DFT results

Na2AgPS4 (I-4) was studied in hybrid DFT (HSE06), where its cell volume equals 359.2 Å³, its number of atoms in the cell equals 16 and its volume per atom equals 22.45 Å³.

Within r2SCAN+rVV10, ordered GeSe₀.₅S₀.₅ (P2₁/m) is found to have a cell volume (8 atoms) of 178.9 Å³.

NaAgSiS3 (C2221) was studied in r2SCAN+rVV10, where its cell volume equals 522.5 Å³ and its number of formula units Z equals 4.

Within DFT-PBEsol, Ni₃Pd₃Sn₂ (Pmm2) is found to have a cell volume (Z = 1) of 113.5 Å³ and a volume per atom of 14.19 Å³.

FeRh₃Ga₂ (P4/mmm) was studied in DFT (r2SCAN), where its cell volume equals 80.73 Å³, its number of formula units Z equals 1 and its volume per atom equals 13.46 Å³.

Bi₇As₃ (Cm) was studied in DFT-PBE, where its cell volume (20 atoms) equals 651.2 Å³ and its volume per atom equals 32.56 Å³.

Mo₂IrSi₃ (P4/mmm) was studied in DFT-PBEsol, where its cell volume equals 80.53 Å³, its number of atoms in the cell equals 6 and its volume per atom equals 13.42 Å³.

Within DFT (r2SCAN), MgY3Ir3Zn2 (Amm2) is found to have a cell volume of 348.7 Å³ and a number of atoms in the cell of 18.

InSn (I4̄m2) was studied in DFT (r2SCAN), where its cell volume (4 atoms) equals 108.9 Å³.

Within r2SCAN+U, Cs3NiO2(O2) (P-1) is found to have a cell volume (16 atoms) of 384.0 Å³.

Within MS2, rubidium hexafluorozirconate (P3̄m1) is found to have a cell volume of 156.3 Å³ and a number of formula units Z of 1.

BaTiPt (P4/nmm) was studied in DFT (r2SCAN), where its cell volume equals 159.7 Å³, its number of atoms in the cell equals 6 and its volume per atom equals 26.62 Å³.

Sr₂NbO₄ (I4/mmm) was studied in DFT (r2SCAN), where its cell volume equals 204.1 Å³ and its number of formula units Z equals 2.

RuAl₆ (Cmcm) was studied in DFT (r2SCAN), where its cell volume (Z = 4) equals 433.2 Å³ and its volume per atom equals 15.47 Å³.

Within HSE06+D3, InGaS2 (P3m1) is found to have a cell volume of 194.3 Å³ and a number of atoms in the cell of 8.

Within PET-OMat-S (machine-learned potential), Sc₂InBN₄ (Cmmm) is found to have a cell volume of 174.0 Å³ and a number of formula units Z of 2.

Zr₆IrBiSb (P6̄2m) was studied in PET-OMat-S (machine-learned potential), where its cell volume (18 atoms) equals 403.6 Å³.

Within r2SCAN+U, Mn₂FeCl₆ (C2/m) is found to have a cell volume (Z = 2) of 428.0 Å³ and a volume per atom of 23.78 Å³.

Ti3Rh (Pm-3n) was studied in hybrid DFT (HSE06), where its cell volume (Z = 2) equals 124.2 Å³ and its volume per atom equals 15.53 Å³.

Sr₃Ti₂SnO₉ (P4/mmm) was studied in MACE-MPA-0 (machine-learned potential), where its cell volume equals 191.8 Å³ and its number of atoms in the cell equals 15.

Within DFT (r2SCAN), Co2AuSn4 (R-3m) is found to have a cell volume (hexagonal axes) of 406.2 Å³ and a number of formula units Z of 3.

NaTi2BiO6 (R3) was studied in MACE-MPA-0 (machine-learned potential), where its cell volume (hexagonal axes, 30 atoms) equals 363.4 Å³ and its volume per atom equals 12.11 Å³.

Within DFT-PBE, SnBi2SeS2 (Immm) is found to have a cell volume of 317.5 Å³ and a number of atoms in the cell of 12.

Within AM05, niobium trialuminide (P4/mmm) is found to have a cell volume of 65.53 Å³ and a number of formula units Z of 1.